[r2SCAN with HSE06 band edges] tetragonal Be4Te3Se [P-4m2], point defect N_{Te}, Wyckoff position 2f (0.5, 0.5, 0.26), growth conditions most favorable for the defect: defect formation energy at the valence band maximum (q = 0) = 2.74 eV, defect formation energy at the valence band maximum (q = -1) = 2.84 eV
[r2SCAN with HSE06 band edges] orthorhombic silver gallium disulfide [Pna21], point defect F_{S}, Wyckoff 4a (0.1, 0.14, 0.61), at the chemical potential limit that most favors the defect: defect formation energy at the valence band maximum (q = +1) = -0.10 eV, defect formation energy at the valence band maximum (q = -1) = 3.63 eV
[r2SCAN+rVV10 with HSE06 band edges] rhombohedral BiSb3Te6 [R-3m], point defect Te_{Bi}, under the most favorable growth conditions for the defect: defect formation energy at the valence band maximum (q = +1) = 0.37 eV, defect formation energy at the valence band maximum (q = 0) = 0.78 eV
[r2SCAN with HSE06 band edges] orthorhombic yttrium metaborate [Ibam], point defect O_{i}, under the most favorable growth conditions for the defect (remark: further charges may be stable): defect formation energy at the valence band maximum (q = 0) = 3.00 eV, defect formation energy at the valence band maximum (q = -1) = 4.58 eV, defect formation energy at the valence band maximum (q = -2) = 6.78 eV